{"formula": "La2Zn2Al3", "sg": "C2/m", "xc": "r2SCAN", "convex hull distance ΔE_hull [meV per atom]": 65, "cohesive energy of the solid [eV atom⁻¹]": 3.52, "DOS at the Fermi level [per eV per atom]": 0.43, "γ_band [mJ/(mol K²)]": 7.07, "calculated density [g/cm³]": 5.28}
{"formula": "orthorhombic Ca2NiIrSn4 intermetallic", "sg": "Amm2", "xc": "r2SCAN", "convex hull distance ΔE_hull [meV per atom]": 11, "cohesive energy of the solid [eV atom⁻¹]": 4.17, "DOS at the Fermi level [per eV per atom]": 0.37, "γ_band [mJ/(mol K²)]": 7.04, "calculated density [g/cm³]": 7.63, "formation energy per atom including spin-orbit coupling [eV atom⁻¹]": -0.539}
{"formula": "cubic AlCr2Se4 (aluminum chromium selenide)", "sg": "Fd-3m", "xc": "r2SCAN", "convex hull distance ΔE_hull [meV per atom]": 32, "cohesive energy of the solid [eV atom⁻¹]": 3.81, "DOS at the Fermi level [per eV per atom]": 0.35, "γ_band [mJ/(mol K²)]": 5.74, "calculated density [g/cm³]": 4.96}
{"formula": "monoclinic TiCuZn11 intermetallic", "sg": "C2/m", "xc": "r2SCAN", "convex hull distance ΔE_hull [meV per atom]": 22, "cohesive energy of the solid [eV atom⁻¹]": 2.00, "DOS at the Fermi level [per eV per atom]": 0.23, "γ_band [mJ/(mol K²)]": 7.2, "calculated density [g/cm³]": 7.52}
{"formula": "Sr2Pd3Pt", "sg": "R-3m", "xc": "r2SCAN", "convex hull distance ΔE_hull [meV per atom]": 0.0, "cohesive energy of the solid [eV atom⁻¹]": 4.33, "DOS at the Fermi level [per eV per atom]": 0.48, "γ_band [mJ/(mol K²)]": 6.78, "calculated density [g/cm³]": 9.49, "formation energy per atom including spin-orbit coupling [eV atom⁻¹]": -0.724}
{"formula": "Y2Pt3Al4Si", "sg": "P-4m2", "xc": "r2SCAN", "convex hull distance ΔE_hull [meV per atom]": 96, "cohesive energy of the solid [eV atom⁻¹]": 5.47, "DOS at the Fermi level [per eV per atom]": 0.55, "γ_band [mJ/(mol K²)]": 13.0, "calculated density [g/cm³]": 8.21, "formation energy per atom including spin-orbit coupling [eV atom⁻¹]": -1.030}
{"formula": "orthorhombic La2Mg4RhAg intermetallic", "sg": "Amm2", "xc": "r2SCAN", "convex hull distance ΔE_hull [meV per atom]": 0.0, "cohesive energy of the solid [eV atom⁻¹]": 3.24, "DOS at the Fermi level [per eV per atom]": 0.52, "γ_band [mJ/(mol K²)]": 9.76, "calculated density [g/cm³]": 5.01}
{"formula": "NiAs-type vanadium monophosphide (VP)", "sg": "P6_3/mmc", "xc": "r2SCAN", "convex hull distance ΔE_hull [meV per atom]": 0.0, "cohesive energy of the solid [eV atom⁻¹]": 4.95, "DOS at the Fermi level [per eV per atom]": 0.38, "γ_band [mJ/(mol K²)]": 1.80, "calculated density [g/cm³]": 4.86, "measured": "density 5 g/cm³ (hexagonal, theoretical density)"}